Simulation summary

At the r2SCAN+rVV10 level, Ba3AlO3NHF [P2_12_12_1, orthorhombic] shows a cell volume V of 630.8 Å³ and a number of atoms in the cell of 40.
According to r2SCAN+rVV10, CdMoTe2 [Cm, monoclinic] has a cell volume V of 1531 Å³ and a number of formula units Z of 12.
According to SOGGA11, Ca2PdH4 [I4/mmm, tetragonal] has a cell volume V of 183.0 Å³, a number of atoms in the cell of 14 and a volume per atom of 13.07 Å³.
At the r2SCAN+rVV10 level, SrLaSbSe4 [Pnma, orthorhombic] shows a cell volume V (Z = 4) of 786.2 Å³ and a volume per atom of 28.08 Å³.
At the r²SCAN level, InGaAl2N3P [Ima2, orthorhombic] shows a cell volume V (32 atoms) of 447.6 Å³.
According to r2SCAN+rVV10, La4Sb2PTe [P2/m, monoclinic] has a cell volume V (Z = 1) of 261.0 Å³ and a volume per atom of 32.62 Å³.
At the HSE06 level, Ba2CaSeO6 [Fm-3m, cubic] shows a cell volume V of 549.4 Å³ and a number of formula units Z of 4.
At the r2SCAN+rVV10 level, olivine-type Mg2SiSe4 shows a cell volume V (28 atoms) of 647.1 Å³.